DFT results

At the r2SCAN+rVV10 level, In5AgPo8 [P-42m, no. 111] shows a total spin moment of 0.00 μB per formula unit. At the r2SCAN meta-GGA level, Ru2ZrMg [Fm-3m, no. 225] shows a total spin moment of 0.00 μB per formula unit. At the r2SCAN meta-GGA level, CuIr2O6 [P321] shows a total spin moment of 2.31 μB per formula unit. At the r2SCAN meta-GGA level, BiIr2Y5 [I4/mcm, no. 140] shows a total spin moment of 0.00 μB per formula unit.